r2SCAN-L gives Pd9AlIn2 (Immm) a unit-cell volume (24 atoms) of 380.6 Å³.
PBEsol gives Cs3TeO4H (P-43m, #215) a unit-cell volume of 237.0 Å³ and a number of formula units Z of 1.
PET-OMat-S (machine-learned potential) predicts that HfNb2WN2 (P4mm, #99) has a unit-cell volume of 81.56 Å³ and a number of formula units Z of 1.
r2SCAN predicts that PdTa2Ge2 (C2/m, #12) has a unit-cell volume (Z = 4) of 328.1 Å³.
r2SCAN gives MnB3 (C2/m, #12) a unit-cell volume (16 atoms) of 118.7 Å³ and a volume per atom of 7.420 Å³.
r2SCAN gives LiMgF3 (Pm-3m, #221) a unit-cell volume (Z = 1) of 45.60 Å³ and a volume per atom of 9.119 Å³.
r2SCAN predicts that CrFeB (Ima2, #46) has a unit-cell volume (12 atoms) of 109.9 Å³ and a volume per atom of 9.160 Å³.
r2SCAN gives SnMoO4 (Pnma) a unit-cell volume of 424.3 Å³, a number of atoms in the cell of 24 and a volume per atom of 17.68 Å³.
HSE06 predicts that LiCu3O2 (R-3m, #166) has a unit-cell volume (hexagonal axes, Z = 3) of 229.9 Å³.
r2SCAN gives ordered Mg0.8Hg0.2Se0.2Te0.8 (Imm2, #44) a unit-cell volume (20 atoms) of 653.6 Å³.
r2SCAN predicts that Zr2TiNi2Pd2As4 (Pm, #6) has a unit-cell volume (11 atoms) of 183.1 Å³.
r2SCAN gives CsTl2CrTe3 (P1, #1) a unit-cell volume (14 atoms) of 516.6 Å³.